Cs2Ba3Bi4 [P21/c] | r²SCAN+rVV10 | net moment per formula unit 0.00 μB
D022 Pt3V [I4/mmm] | GGA-PBEsol | net moment per formula unit 0.46 μB